{"formula": "I41/a CaMoO4(001) on Pnma Sr2Sn(100)", "xc": "r²SCAN+rVV10", "work of interfacial separation [J/m^2]": 0.77, "shortest nearest-neighbour distance across the interface [angstrom]": 2.47, "interface dipole potential step ΔV [eV]": 1.62}
{"formula": "orthorhombic FeP₂(010)/tetragonal CuInSe₂(101)", "xc": "r²SCAN+rVV10", "work of interfacial separation [J/m^2]": 0.787, "shortest nearest-neighbour distance across the interface [angstrom]": 2.23, "interface dipole potential step ΔV [eV]": 0.325}
{"formula": "Fm-3m HoAs(100) on P-31m Ta2N(11-2-1)", "xc": "r²SCAN+rVV10", "work of interfacial separation [J/m^2]": 2.05, "shortest nearest-neighbour distance across the interface [angstrom]": 2.42, "contact potential difference V_CPD [eV]": -0.34}
{"formula": "bcc Mo(111)/WC-type ZrTe(112̄0)", "xc": "r²SCAN+rVV10", "work of interfacial separation [J/m^2]": 2.72, "shortest nearest-neighbour distance across the interface [angstrom]": 2.63, "contact potential difference V_CPD [eV]": 0.296}
{"formula": "Pnma NdRhO3(001) on F-43m CdTe(110)", "xc": "r²SCAN+rVV10", "work of interfacial separation [J/m^2]": 0.806, "shortest nearest-neighbour distance across the interface [angstrom]": 2.16, "interface dipole potential step ΔV [eV]": -0.291}
{"formula": "CuTeBr bilayer", "xc": "r²SCAN+rVV10", "interlayer separation energy [J/m^2]": 0.33, "shear stiffness [GPa/nm]": 20.8, "vertical gap between the layers' outermost atomic centres [angstrom]": 2.595}
{"formula": "cubic CoSi(100)/cubic VN(100)", "xc": "r²SCAN+rVV10", "work of interfacial separation [J/m^2]": 1.78, "shortest nearest-neighbour distance across the interface [angstrom]": 1.88, "contact potential difference V_CPD [eV]": 0.83}
{"formula": "orthorhombic PdSe₂(001)/hexagonal Sc₂O₂S(0001)", "xc": "r²SCAN+rVV10", "work of interfacial separation [J/m^2]": 0.40, "shortest nearest-neighbour distance across the interface [angstrom]": 2.96, "interface dipole potential step ΔV [eV]": -0.14}
{"formula": "rhombohedral NiBr₂(0001)/β-BeO₂H₂(001)", "xc": "r²SCAN+rVV10", "work of interfacial separation [J/m^2]": 0.195, "shortest nearest-neighbour distance across the interface [angstrom]": 2.68, "interface dipole potential step ΔV [eV]": -0.0780}
{"formula": "AlB2-type YSi₂(112̄0)/tetragonal AgInS₂(101)", "xc": "r²SCAN+rVV10", "remark": "this method failed a lab check: work of separation", "work of interfacial separation [J/m^2]": 0.91}
{"formula": "mullite-type Bi₂Al₄O₉(010)/cubic GaP(110)", "xc": "r²SCAN+rVV10", "work of interfacial separation [J/m^2]": 0.50, "shortest nearest-neighbour distance across the interface [angstrom]": 1.91, "interface dipole potential step ΔV [eV]": -1.32}
{"formula": "Pm-3m PrHg(100) on Fm-3m TiN(100)", "xc": "r²SCAN+rVV10", "work of interfacial separation [J/m^2]": 1.71, "shortest nearest-neighbour distance across the interface [angstrom]": 2.53, "contact potential difference V_CPD [eV]": 0.397}